We ran LDA on GaB3N3As (Cm) and found that its volume of the unit cell (Z = 2) is 185.9 Å³ and its volume per atom is 11.62 Å³.
We ran r2SCAN on Al2GaZn2 (I4/mmm) and found that its volume of the unit cell (Z = 2) is 175.8 Å³.
When NaAlH4 (sodium tetrahydroaluminate) (I-4m2) is calculated with MACE-MPA-0 (machine-learned potential), the volume of the unit cell is 141.4 Å³ and the number of atoms in the cell is 12.
When Sc2GaVO6 (Ibca) is calculated with r²SCAN+U, the volume of the unit cell is 881.6 Å³ and the number of formula units Z is 8.
We ran PET-MAD-S 1.6 (machine-learned potential) on zinc-blende InP (F-43m) and found that its volume of the unit cell (8 atoms) is 205.8 Å³ and its volume per atom is 25.72 Å³.
When Ca (Im-3m) is calculated with MEAM (force field), the volume of the unit cell is 85.94 Å³ and the number of atoms in the cell is 2.
We ran PET-OMat-S (machine-learned potential) on Hg3Mg3As2P (P-6) and found that its volume of the unit cell is 196.0 Å³ and its number of atoms in the cell is 9.
We ran PBEsol on Ti3Se4S2 (P-3m1) and found that its volume of the unit cell is 178.8 Å³ and its number of formula units Z is 1.
When HgCdTl4Si2Te8 (P-42m) is calculated with HSE06, the volume of the unit cell is 523.6 Å³ and the number of formula units Z is 1.
When Sn5CdO6 (Pm) is calculated with r²SCAN+D3(BJ), the volume of the unit cell is 204.2 Å³, the number of formula units Z is 1 and the volume per atom is 17.02 Å³.
When Ag8B3C (Pm-3m) is calculated with PBEsol, the volume of the unit cell is 169.2 Å³ and the number of formula units Z is 1.
When PbBaGe2O6 (P4/mmm) is calculated with MACE-MPA-0 (machine-learned potential), the volume of the unit cell is 123.1 Å³ and the number of atoms in the cell is 10.
We ran LDA on rock salt gallium monotelluride and found that its volume of the unit cell is 194.3 Å³, its number of atoms in the cell is 8 and its volume per atom is 24.28 Å³.
We ran optPBE-vdW on TlAgI2 (I4/mcm) and found that its volume of the unit cell is 569.1 Å³, its number of atoms in the cell is 16 and its volume per atom is 35.57 Å³.
We ran r²SCAN+rVV10 on PbCd2SeTe2 (P3m1) and found that its volume of the unit cell (6 atoms) is 167.2 Å³.
We ran PET-MAD-S 1.6 (machine-learned potential) on AlGaInP3 (P63mc) and found that its volume of the unit cell (Z = 2) is 265.6 Å³ and its volume per atom is 22.13 Å³.
We ran OFR2 on Au3BaSi (Pm-3m) and found that its volume of the unit cell (Z = 1) is 118.9 Å³.
We ran r2SCAN on Co2RhSi (P-3m1) and found that its volume of the unit cell is 98.24 Å³, its number of atoms in the cell is 8 and its volume per atom is 12.28 Å³.
We ran r2SCAN on ZnBa2TeO6 (Fm-3m) and found that its volume of the unit cell is 540.8 Å³, its number of formula units Z is 4 and its volume per atom is 13.52 Å³.
When ordered Ga0.5Al0.5P (P3m1) is calculated with PET-MAD-S 1.6 (machine-learned potential), the volume of the unit cell is 163.4 Å³ and the number of atoms in the cell is 8.
When SnIn (Pm-3m) is calculated with PBEsol, the volume of the unit cell (Z = 1) is 51.81 Å³ and the volume per atom is 25.91 Å³.
When C12H16FNO5 (P21) is calculated with r²SCAN+rVV10, the volume of the unit cell (Z = 2) is 585.9 Å³.
When HgTe (mercury(II) telluride) (F-43m) is calculated with r2SCAN, the volume of the unit cell (Z = 4) is 284.1 Å³ and the volume per atom is 35.51 Å³.
We ran PET-OMat-S (machine-learned potential) on CuPt2Co (R-3m) and found that its volume of the unit cell (hexagonal axes, Z = 3) is 165.1 Å³ and its volume per atom is 13.76 Å³.
When Zr5Si4 (P41212) is calculated with PBEsol, the volume of the unit cell (Z = 4) is 649.8 Å³.
When Al4CuNiRu2 (Pmmm) is calculated with PET-OMat-S (machine-learned potential), the volume of the unit cell is 105.2 Å³, the number of atoms in the cell is 8 and the volume per atom is 13.15 Å³.
We ran r2SCAN on Ga2S3 (digallium trisulfide) (Imm2) and found that its volume of the unit cell is 219.7 Å³ and its number of atoms in the cell is 10.
We ran PBEsol on Ge3Si11 (R3m) and found that its volume of the unit cell (hexagonal axes) is 863.1 Å³, its number of formula units Z is 3 and its volume per atom is 20.55 Å³.
When SnGe2Te3 (Immm) is calculated with WC, the volume of the unit cell (12 atoms) is 341.0 Å³.
We ran MACE-MPA-0 (machine-learned potential) on Nb7Au (P4/mmm) and found that its volume of the unit cell (8 atoms) is 145.1 Å³ and its volume per atom is 18.14 Å³.
We ran PBEsol on V2HfSiC4 (P3m1) and found that its volume of the unit cell (8 atoms) is 96.02 Å³ and its volume per atom is 12.00 Å³.
When alpha-caesium chloride is calculated with LAK, the volume of the unit cell is 70.72 Å³ and the number of atoms in the cell is 2.